Simulation summary

Calculations on Be2SiS4 (I-4) with r2SCAN meta-GGA yield a formation energy from the elements of -1.0 eV atom⁻¹. With r2SCAN with HSE06 band edges, we obtain for interstitial O (O$_{\mathrm{i}}$) in O$_{4}$Y$_{2}$Zn (C2/m) (at the defect's most favorable μ limit) a defect formation energy of the +2 charge state for E$_{F}$ at the valence band edge of 1.13 eV, a defect formation energy of the +1 charge state for E$_{F}$ at the valence band edge of 2.24 eV, a defect formation energy of the 0 charge state for E$_{F}$ at the valence band edge of 2.09 eV, a defect formation energy of the -1 charge state for E$_{F}$ at the valence band edge of 2.86 eV and a defect formation energy of the -2 charge state for E$_{F}$ at the valence band edge of 4.38 eV. Calculations on the (001) face of ClO$_{3}$PbV (Pnma) (slab thickness = 10.7 Å) with r2SCAN+rVV10 yield a surface energy of 0.4 J/m2. Calculations on amorphous C48B42Si10 at 2.847 g/cm³ with r2SCAN+rVV10 (remark: a learned potential made the glass; the glass is under strong stress) yield a Cahill–Pohl κ$_{min}$ at room temperature of 1.9 W/mK, a Cahill–Pohl κ$_{min}$ in the high-temperature limit of 3.9 W/mK, a v$_{L}$ of 12.6 km/s and a shear sound velocity of 7.15 km/s. With r2SCAN meta-GGA, we obtain for Cu$_{4}$MnScZn$_{2}$ (P4/mmm) a Mn quadrupolar coupling constant C$_{Q}$ (absolute value) of 8.72 MHz, a maximum manganese nuclear quadrupole resonance (NQR) frequency of 2.62 MHz, a Cu-site V$_{zz}$ of 1.06 ×10²¹ V/m², a Cu quadrupolar asymmetry parameter η$_{Q}$ of 0.61, a Cu quadrupolar coupling constant C$_{Q}$ (absolute value) of 5.62 MHz and a maximum copper nuclear quadrupole resonance (NQR) frequency of 2.98 MHz. Calculations on an interstitial H atom (H$_{\mathrm{i}}$) in K$_{3}$NaO$_{6}$Th$_{2}$ (C2/c) with r2SCAN with HSE06 band edges yield a (-/+) level relative to the valence band maximum of 3.58 eV and a (-/+) level's depth below the conduction band minimum of 1.68 eV. With HSE06 hybrid DFT, we obtain for Cs$_{2}$F$_{5}$ORbV (I4mm) a largest absolute integrated magnetization in any V atomic sphere of 0.74 Bohr magnetons. With r2SCAN meta-GGA, we obtain for AgHfIn (Pmmn) a ρλ along the worst axis of 19.5 ×10⁻¹⁶ Ω m². Calculations on La$_{2}$N$_{4}$W (Fddd) (at T = 600 K) with r2SCAN meta-GGA yield a lattice thermal conductivity κ$_{L}$ in the a direction of 2.7 W/mK, a κ$_{L}$ along b of 3.2 W/mK and a c-axis lattice thermal conductivity of 3.2 W/mK. With DFT-LDA, we obtain for GeHfN$_{2}$O (I4mm) a formation energy from the elements of -1.4 eV atom⁻¹. With r2SCAN shifted to the HSE06 gap, we obtain for CDyF$_{2}$Ho (P3m1) a refractive index at 589 nm (E ⊥ c) of 3.52 and a c-axis refractive index at 589 nm of 2.52. With r2SCAN meta-GGA, we obtain for Mg4Pt5In (P4/mmm) a plasma frequency of 6.45 eV, a Fermi velocity v$_{F}$ (rms) of 10.2 ×10⁵ m/s, a ρ$_{0}$ × λ of 13.4 ×10⁻¹⁶ Ω m², a minimum unscreened plasma frequency of 6.10 eV, a max. plasma freq. of 7.09 eV and a ρλ along the most favorable axis of 11.6 ×10⁻¹⁶ Ω m².